[r2SCAN+rVV10] cesium iridium boride CsIr₂B₂ (Pmna), (0 1 0) surface plane: vacuum work function = 1.08 eV
[r2SCAN+rVV10] titanium tungsten oxide TiWO₄ (C2/m), (3 1 1̄) surface plane: vacuum work function = 4.45 eV
[DFT-PBEsol] intermetallic RuPtNi₂ (P4/mmm), (1 1 0) surface plane, slab thickness = 7.4 Å: vacuum work function = 5.24 eV
[DFT-r2SCAN] iron cobalt germanide Fe₁₄CoGe (Cmmm), (1 1 1) surface plane, terminated by Fe₇Co over Fe₇Ge: vacuum work function = 4.88 eV
[r2SCAN+rVV10] Nb₄SiTe₄ (Pbam), (0 1 0) surface plane, terminated by Te over Te and Nb: vacuum work function = 5.01 eV
[DFT-r2SCAN] praseodymium manganese silicide PrMn₂Si₂ (I4/mmm), (1 0 3) surface plane: vacuum work function = 3.69 eV
[DFT-r2SCAN] intermetallic MnPd₃Zn₁₂ (P4/mmm), (1 1 2) surface plane: vacuum work function = 4.45 eV
[r2SCAN+SOC] Mg2RuSn (P63/mmc), (11-20) surface, 9.1 Å film: vacuum work function = 4.17 eV